When YAl2BN4 [P2/m] is calculated with DFT (PBEsol), the volume of the unit cell is 76.76 Å³, the number of atoms in the cell is 8 and the volume per atom is 9.595 Å³.

We ran r2SCAN meta-GGA on TaW2N3 [P3121] and found that its volume of the unit cell (18 atoms) is 213.1 Å³.

When C14 HfMn2 [P63/mmc] is calculated with BEEF-vdW, the volume of the unit cell is 174.5 Å³ and the number of formula units Z is 4.

We ran SevenNet-0+D3(BJ) (machine-learned potential) on Ga4Te2SeS [P3m1] and found that its volume of the unit cell is 209.5 Å³ and its number of formula units Z is 1.

We ran PET-OMat-S+D3(BJ) (machine-learned potential) on HfZr2S4Se2 [P-3m1] and found that its volume of the unit cell is 203.1 Å³ and its number of formula units Z is 1.

We ran r2SCAN meta-GGA on Hg3(AsO4)2 [P21/c] and found that its volume of the unit cell (Z = 4) is 770.6 Å³ and its volume per atom is 14.82 Å³.

We ran r2SCAN+rVV10 on Ni3AgAs3 [R-3m] and found that its volume of the unit cell (hexagonal axes, Z = 3) is 314.6 Å³.

When Ga3AsSb2 [P3m1] is calculated with MACE-MPA-0 (machine-learned potential), the volume of the unit cell is 166.9 Å³ and the number of formula units Z is 1.